Formula, Symmetry, Theory, Result
AgH6IrKRb, No. 216, DFT (LDA), cell volume 505.2 Å³; number of formula units Z 4
Ge2N8Si3Zr, No. 6, MACE-MPA-0 (machine-learned potential), cell volume 172.3 Å³; number of formula units Z 1; volume per atom 12.31 Å³